According to r²SCAN, PbSiN2 (I-42d) has a unit cell volume (Z = 4) of 217.3 Å³.

At the MACE-MPA-0 (machine-learned potential) level, monoclinic CuInO (#11) (remark: doubtful: it relaxed to a cell whose proportions differ from the given one's by over 8%) shows a unit cell volume of 217.4 Å³ and a number of atoms in the cell of 12.

According to r²SCAN, orthorhombic Mn3Rh13 (#38) has a unit cell volume (Z = 2) of 439.4 Å³.

At the optB88-vdW level, rhombohedral niobium(IV) sulfide (#166) shows a cell volume (hexagonal axes, 9 atoms) of 181.7 Å³.

According to r²SCAN, hexagonal AlCaGe (#189) has a unit cell volume (Z = 6) of 409.5 Å³.

According to r²SCAN, Pd2Zn3 (R-3m) has a unit-cell volume (hexagonal axes) of 210.8 Å³ and a number of atoms in the cell of 15.

According to PBEsol, SrRu2As2 (I4/mmm) has a unit cell volume of 190.3 Å³ and a number of formula units Z of 2.

According to r²SCAN, orthorhombic AgBaGaZn2 (#44) has a conventional cell volume of 226.1 Å³ and a number of formula units Z of 2.

At the r²SCAN+SOC level, Ca2PdGe (Amm2) shows a volume of the conventional unit cell (8 atoms) of 201.0 Å³.

According to PET-OMat-S (machine-learned potential), tetragonal Cs2SnTe4Zn (#121) has a volume of the conventional unit cell (Z = 2) of 649.1 Å³ and a volume per atom of 40.57 Å³.

At the r²SCAN+rVV10 level, NaCl-type tin antimonide shows a unit cell volume (Z = 4) of 228.3 Å³.

According to PBE+D3(BJ), CuAsCl4 (C2/m) has a volume of the unit cell (12 atoms) of 274.3 Å³.

At the rVV10 level, trigonal Pt2S2Se4Zr (#156) shows a conventional cell volume (Z = 1) of 200.9 Å³.

At the PBE level, trigonal strontium disilicide (#164) shows a unit cell volume of 70.84 Å³ and a number of formula units Z of 1.

According to PBE, cubic GaSnV6 (#200) has a volume of the conventional unit cell (8 atoms) of 116.2 Å³.

According to PBEsol, monoclinic AsBiNa2Rb4 (#12) has a unit-cell volume of 1240 Å³ and a number of formula units Z of 4.